We ran DFT-r2SCAN on B1 Ge1 Ta4 (space group P4/mcc, tetragonal) and found that its density of states at the Fermi energy including spin-orbit interaction is 0.38 per eV per atom. We ran HSE06 + spin-orbit coupling on electrons in the conduction band of P2 S6 Tl2 (space group Immm, orthorhombic) and found that its Seebeck coefficient at 600 K and a carrier concentration of 1e+18 cm⁻³ is -689 μV K⁻¹, its Seebeck coefficient at 600 K and a carrier concentration of 1e+19 cm⁻³ is -491 μV K⁻¹, its Seebeck coefficient at 600 K and a carrier concentration of 1e+20 cm⁻³ is -295 μV K⁻¹ and its Seebeck coefficient at 600 K and a carrier concentration of 1e+21 cm⁻³ is -113 μV K⁻¹. When Mn1 O4 Pt1 (space group I4_1md, tetragonal) is calculated with r2SCAN+U shifted to the HSE06 gap, the calculated onset–gap separation (E_onset − E_gap) is 0.41 eV, the photon energy at which the direct absorption coefficient reaches 10 μm⁻¹ is 2.69 eV, the coefficient of direct absorption for 589 nm light is 5.0 per μm and the η_max of an ideal 0.5 μm thick solar cell (direct transitions only) is 20.9 %. We ran DFT-r2SCAN on Ca2 F2 O2 (space group C2/m, monoclinic) and found that its VB1–VB2 splitting is 0.50 eV. When Ba4PbO5 (space group I4) is calculated with DFT-r2SCAN, the heat of formation is -2.5 eV/atom. We ran DFT-r2SCAN on K3 Na1 O8 Os2 (space group P-3m1, trigonal) and found that its electron effective mass is 12.00 m_e. We ran r2SCAN+U on Ca4 Fe3 Mn1 O30 Si10 (space group P1, triclinic) and found that its energy above hull (E_hull) is 59 meV per atom and its ρ is 3.42 g/cm^3. When Ag1 Al2 Ga8 (space group P4/mmm, tetragonal) is calculated with DFT-r2SCAN, the absorptive part of the interband relative permittivity at 0.5 eV is 148, the absorptive part of the interband relative permittivity at 0.75 eV is 106, the absorptive part of the interband relative permittivity at 1 eV is 91, the absorptive part of the interband relative permittivity at 1.25 eV is 81, the absorptive part of the interband relative permittivity at 1.5 eV is 68 and the absorptive part of the interband relative permittivity at 2 eV is 27. When a vanadium-on-Tb substitution in F1 S1 Tb1 (space group P4/nmm, tetragonal) (in the growth limit that most favours this defect) is calculated with r2SCAN with HSE06 band edges, the E_f(q = 0, E_F = E_VBM) is 1.63 eV and the E_f(q = -1, E_F = E_VBM) is 3.05 eV. We ran r2SCAN+rVV10 on the 1L InSe/Bi (01-12) interface and found that its W_ad (unrelaxed) is 0.284 J/m^2, its equilibrium interlayer distance d_eq is 3.56 Å, its WF of the contact is 4.11 eV and its vacuum level change (sheet-covered minus bare surface) is 0.138 eV. We ran DFT-HSE06 on As2 Ge1 Mg1 (space group Pna2_1, orthorhombic) and found that its lowest zone-center optical phonon frequency (negative if imaginary) is 57.92 1/cm. We ran DFT-HSE06 on Fe1 Ir1 Si2 (space group P4/mmm, tetragonal) (remark: doubtful: the cells may be in different spin or electronic states, so their differences needn't come from the stated change) and found that its lowest zone-center optical phonon frequency (negative if imaginary) is 110.0 1/cm.